TmNi₄Au in F4̄3m; r2SCAN meta-GGA; shortest Ni–Ni bond length: 2.41 Å; d_NN(Ni–Au): 2.85 Å; d_NN(Tm–Ni): 2.85 Å
Bi₁₄CrO₂₄ in P1; r2SCAN meta-GGA; d_NN(Cr–O): 1.64 Å; d_NN(Bi–O): 2.08 Å